| crystal | symmetry | method | volume [Å³/atom] |
|---|---|---|---|
| monoclinic Si₃BP₅ | P2₁, No. 4 | r2SCAN+rVV10 | 17.3 |